Calculated properties

CuCoAsO5 in P-1 by r2SCAN+U+rVV10 → energy of the lowest non-ferromagnetic order relative to the ferromagnetic state -14 meV per magnetic atom